{"compound": "FeZnGe2O6", "space_group": "C2/c, no. 15", "method": "Boltzmann equation in r2SCAN+U", "remark": "without scattering by spins", "ratio of the best direction's lattice thermal conductivity to the worst's at 300 K by the Boltzmann equation in r2SCAN+U": 1.89, "lattice thermal conductivity in r2SCAN+U at 300 K in the worst direction [W/(m K)]": 3.84, "mean lattice thermal conductivity at 300 K by the Boltzmann equation in r2SCAN+U [W/(m K)]": 5.06}
{"compound": "Nd4NiMn3O12", "space_group": "P-1", "method": "Boltzmann equation in r2SCAN+U", "remark": "without scattering by spins", "ratio of the best direction's lattice thermal conductivity to the worst's at 300 K by the Boltzmann equation in r2SCAN+U": 1.29, "lattice thermal conductivity in its worst direction at 300 K by the Boltzmann equation in r2SCAN+U [W/(m K)]": 4.87, "mean lattice thermal conductivity in r2SCAN+U at 300 K [W/(m K)]": 5.70}